First-principles data

Rb₂CdCl₄ (I4/mmm, No. 139), self-localized hole | r2SCAN+rVV10 | stabilisation energy of the self-trapped state 0.88 eV | level energy relative to the VBM (E − E_VBM) 2.67 eV | lattice deformation energy 1.79 eV | hopping energy barrier E_hop 0.15 eV
MgPd₂Ga (P4/mmm, No. 123) | DFT (PBEsol) | lowest optical phonon frequency at Γ (imaginary shown as negative) 100.4 cm⁻¹
Mg₂NbN₃ (C2/c, No. 15), calculated at 600 K | r2SCAN meta-GGA | phonon thermal conductivity along the a axis 12 W/m-K | lattice thermal conductivity along the b axis 6.4 W/m-K | κph ∥ c 12 W/m-K
GaAlSb2 (P21/m) | r2SCAN meta-GGA | average distance from the Sb site to its 4 nearest neighbors 2.721 Å
CaSc₂Se₄ (P2/m, No. 10) | r2SCAN+rVV10 | Vzz(Ca) -1.05 ×10²¹ V/m² | electric field gradient asymmetry η at the calcium nucleus 0.55 | magnitude of CQ(Ca) 1.03 MHz | highest NQR transition frequency for Ca 0.214 MHz
Rh₅Zn (P4/mmm, No. 123) | SevenNet-0 (machine-learned potential) | arithmetic mean of the Voigt and Reuss shear moduli 47.43 GPa | Young's modulus (Voigt–Reuss–Hill average) 131.6 GPa | elastic tensor component C11 286.5 GPa | elastic tensor component C12 122.7 GPa | elastic tensor component C13 175.0 GPa | elastic tensor component C33 224.5 GPa
Sr4Ir4Ga2SnGe (I4mm) | PET-OMAD-S (machine-learned potential) | elastic tensor component C44 29.33 GPa | Poisson's ratio (Voigt–Reuss–Hill average) 0.211 | polycrystalline longitudinal elastic wave velocity vl 3.397 km s⁻¹ | polycrystalline shear wave velocity 2.055 km s⁻¹ | Debye temperature from elastic constants 236.9 K
HfSe₃ (101)/AlAs (110), fit 2 | r2SCAN+rVV10 with HSE06 band edges | Ev(HfSe₃) - Ev(AlAs) 0.680 eV | Ec(HfSe₃) - Ec(AlAs) -0.473 eV
Ca₃Mg₃N₄ (C2, No. 5) | MACE-MPA-0+D3(BJ) (machine-learned potential) (remark: doubtful: the cell is unstable against strain in DFT) | bulk modulus 92 GPa
Sr2MnNbO6 (C2/c) | r2SCAN+U | net spin moment 0.0 μB/atom
Na₃SiSe₄ (P2₁/c, No. 14), P_Se defect, at (0.48, 0.15, 0.22), Wyckoff 4e, for the growth condition that minimizes the defect's E_f | r2SCAN+rVV10 with HSE06 band edges | defect formation energy ΔHD,q (q = +1, EF = EV) 1.47 eV | defect formation energy ΔHD,q (q = 0, EF = EV) 1.95 eV | defect formation energy ΔHD,q (q = -1, EF = EV) 3.47 eV
IrPtSnSiSb (P1, No. 1) | r2SCAN+rVV10 | enthalpy of formation -0.5 eV per atom
TaV₁₄W (Cmmm, No. 65) | r2SCAN meta-GGA | average Bader charge of Ta -0.36 e | average Bader charge of V 0.12 e | average Bader charge of W -1.38 e
Nb₂FeC (P6₃/mmc, No. 194) | r2SCAN meta-GGA | largest site-resolved magnetic moment 2.73 Bohr magnetons | magnetic polarization J 0.44 T | unsigned degree of spin polarisation at EF 10 % | FM stabilisation energy against the most favourable competing order 12 meV per magnetic atom
Mg2Ni3Sn (R-3m) | r2SCAN meta-GGA | imaginary part of the interband dielectric function at 0.5 eV 79 | imaginary part of the interband dielectric function at 0.75 eV 62 | imaginary part of the interband dielectric function at 1 eV 53 | imaginary part of the interband dielectric function at 1.25 eV 29 | imaginary part of the interband dielectric function at 1.5 eV 20 | imaginary part of the interband dielectric function at 2 eV 13
OsPt₃Si₄ (Pm, No. 6) | r2SCAN meta-GGA | shear modulus 97 GPa | Young's modulus of elasticity 251 GPa
C₁₀H₁₀N₁₂NiO₂ (P2₁/c, No. 14) | r2SCAN+rVV10 | energy above hull (E_hull) 238 meV/atom | energy of cohesion 4.89 eV per atom | density ρ 1.93 g/cm3
CeO₂ (111)/CdCl₂ (0001) | r2SCAN+rVV10 with HSE06 band edges | Ev(CeO₂) - Ev(CdCl₂) 2.02 eV | Ec(CeO₂) - Ec(CdCl₂) 0.637 eV
BiCu₃O₂(SeO₃)₂Br (Pmmn, No. 59) | r2SCAN+rVV10 | electron mass parallel to the a-axis 1.4 m₀ | electron mass parallel to the b-axis 1.6 m₀ | electron m* (∥ c) 3.9 m₀
germanium-oxygen glass (33.3 at.% Ge and 66.7 at.% O), Ti_Ge defect, mean value for the sites sampled | HSE06 hybrid DFT (remark: this method missed its lab check; a learned potential made the glass; only 3 of 6 sites gave a value) | vertical trap level above the valence band edge for q = -2 → -1 2.44 eV | vertical CTL (-2 → -1) depth from the CBM 2.81 eV
Sr₁₂Au₅N₂ (C2/m, No. 12) | r2SCAN meta-GGA | V/N 34 Å^3/atom
VB/c-BN (110) Schottky contact | r2SCAN meta-GGA | interfacial energy γ 4.73 J m-2
Ca₄Mg₄Fe₃H₂₂ (P4̄3m, No. 215) | r2SCAN meta-GGA | largest component of the Pockels tensor 2.27 pm/V | maximum electro-optic figure of merit n³r 20.6 pm/V | largest electro-optic n³r normalised to the permittivity along the field 1.43 pm/V | n 2.086
FrMo₂O₆ (Fd3̄m, No. 227) | HSE06 hybrid DFT | highest Mo on-site moment magnitude within atom-centered spheres 0.28 Bohr magnetons